Simulation summary

We ran DFT-PBEsol on ZrNbGa [P4/nmm] and found that its density of states within about 0.4 eV of the Fermi energy is 0.801 states/eV per atom.